Simulation summary

## Zr2W3Si4 (No. 12)
rev-vdW-DF2 results
unit cell volume: 288.0 Å³
number of formula units Z: 2

## AcAlWO6 (P-31c)
r²SCAN results
unit cell volume: 240.5 Å³
number of atoms in the cell: 18